Simulation summary

Within r2SCAN+U, MnAl$_2$TiO$_6$ (R3) (at 600 K) is found to have a median mean free path of heat-carrying phonons of 24 nm, a thermal-conductivity-weighted median phonon group velocity of 4.6 km/s and a median τ$_{ph}$ (heat carriers) of 4.2 ps.
weberite Na$_2$MgInF$_7$ was studied in r2SCAN + SOC, where its valence-band spin splitting equals 0.00 meV, its α (VB spin splitting) equals 0.00 eV Å, its spin splitting of the conduction band equals 0.00 meV and its conduction band spin splitting parameter α$_c$ equals 0.00 eV Å.
Within r²SCAN, La$_{12}$MgAl$_3$ (P4/mmm) is found to have a color coordinate L* of 87, a CIELAB a* of -1, a b* of 3 and a CIELAB chroma of 3.
La4Co3FeO12 (P-1) was studied in r2SCAN+U, where its ΔE$_f$ equals -2.63 eV atom⁻¹.
PrNiSb$_2$ (P4/nmm) was studied in r²SCAN, where its elastic bulk modulus equals 75 GPa.
CuO (P42/mmc) (transition: Néel) was studied in HSE06 fit to orders, where its Curie-Weiss temperature from HSE06 energy mapping equals -88 K.
KBiSTe (Cm) was studied in PET-OMAD-S+D3(BJ) (machine-learned potential), where its ΔE$_f$ equals -0.67 eV atom⁻¹.
cubic TlBr(100) grown on hexagonal MoSe$_2$(0001) was studied in r2SCAN+rVV10, where its ideal work of separation equals 0.247 J/m2, its shortest film–substrate distance equals 3.38 angstrom and its interfacial dipole shift equals -0.192 eV.
Within vdW-DF-cx, Mg$_2$HfO$_4$ (Fd$\bar{3}$m) (at 8 GPa) is found to have a calculated min. direct gap of 4.976 eV.
PdCu$_5$Au$_6$ (Cmmm) was studied in r²SCAN, where its unscreened free-electron (Drude) plasma energy equals 7.08 eV, its smallest principal value of unscreened ħω_p equals 7.01 eV, its plasmonic FOM (−Re ε/Im ε) at 633 nm equals 0.88, its solar absorptance α$_s$ (opaque) equals 26 %, its visible light transmittance of a 10 nm film equals 37 % and its hyperbolic spectral bandwidth Δ(ħω) equals 0.00 eV.
Electrons in Li3NbO4 (I-43m) was studied in HSE06 + SOC, where its thermoelectric power at 600 K and a carrier density of 1e+18 cm⁻³ equals -709 μV K⁻¹, its thermoelectric power at 600 K and a carrier density of 1e+19 cm⁻³ equals -511 μV K⁻¹, its thermoelectric power at 600 K and a carrier density of 1e+20 cm⁻³ equals -314 μV K⁻¹ and its thermoelectric power at 600 K and a carrier density of 1e+21 cm⁻³ equals -130 μV K⁻¹.
Within DFT-LDA, Ta$_5$NbC$_6$ (P$\bar{6}$2m) is found to have an average DOS within approximately ±0.4 eV of the Fermi level of 0.584 states/eV per atom.
CuHgPu$_2$O$_8$ (Pm) was studied in r²SCAN, where its energy above the convex hull equals 81 meV per atom, its cohesive energy E$_c$ equals 4.71 eV atom⁻¹, its ρ equals 9.04 g/cm³ and its formation enthalpy with spin-orbit coupling equals -1.974 eV atom⁻¹.
Ti2Co (I4/mmm) was studied in rev-vdW-DF2, where its lowest q = 0 optical phonon frequency ν$_{opt}$ (minus sign if imaginary) equals 184.9 cm-1.
Ba$_2$SeS (Pmmn) (at 600 K) was studied in r2SCAN+rVV10, where its lattice contribution to the thermal conductivity along a within one grain of size 100 nm equals 1.8 W/m·K, its lattice thermal conductivity along the b axis within a single 100 nm grain equals 1.9 W/m·K and its κ$_L$ along c in a single 100 nm grain equals 1.7 W/m·K.
Within HSE, Bi25FeO40 (P23) is found to have a calculated band-gap energy (incl. SOC) of 2.29 eV.
BaPt$_4$Sn$_{12}$ (Im$\bar{3}$) was studied in r²SCAN, where its first-neighbor distance r(Pt–Sn) equals 2.69 angstrom and its first-neighbor distance r(Ba–Sn) equals 3.63 angstrom.
Within r²SCAN, TiPd$_4$Al (C2/m) is found to have an unscreened free-electron (Drude) plasma energy of 4.32 eV, a smallest principal value of unscreened ħω_p of 3.78 eV, a solar absorptance α$_s$ (opaque) of 42 %, a visible light transmittance of a 10 nm film of 22 %, a hyperbolic spectral bandwidth Δ(ħω) of 0.00 eV and an average interband dielectric loss factor ε″ over the 800–2500 nm band of 35.
Within mBEEF, AlBP$_2$ (P3m1) (at 10 GPa) is found to have a calculated min. direct gap of 1.957 eV.
V in dilute solid solution in Hf$_2$Ag (I4/mmm) was studied in r²SCAN (remark: it replaces Ag; with a chemical potential of -0.32 eV for the replaced atom), where its solution energy E$_{sol}$ (elemental solute reference) equals 0.49 eV.
Within r2SCAN+rVV10, SrSnBi2 (P4/mmm) is found to have an imaginary dielectric function ε$_2$ (interband only) at 0.5 eV of 84, an imaginary dielectric function ε$_2$ (interband only) at 0.75 eV of 52, an imaginary dielectric function ε$_2$ (interband only) at 1 eV of 45, an imaginary dielectric function ε$_2$ (interband only) at 1.25 eV of 37, an imaginary dielectric function ε$_2$ (interband only) at 1.5 eV of 27 and an imaginary dielectric function ε$_2$ (interband only) at 2 eV of 15.
Within r²SCAN, Ni$_2$Pt$_6$Al (C2/m) is found to have an average Bader volume of Ni of 10.1 Å³, an average Bader volume of Pt of 17.1 Å³ and an average Bader volume of Al of 4.8 Å³.
Within r²SCAN, Li$_8$SrCd$_4$ (I4/mmm) is found to have a bulk resistivity times mean free path along the axis where the product is largest of 17.4 ×10⁻¹⁶ Ω m².
Mg on Si's site in 4H-SiC (P63mc) (site 2a at 0 0 0, in the growth that favours it most) was studied in r2SCAN with HSE06 band edges (remark: further charges may be stable), where its ΔH$_f$ (E$_F$ = E$_{VBM}$ + E$_g$/2) equals 3.07 eV.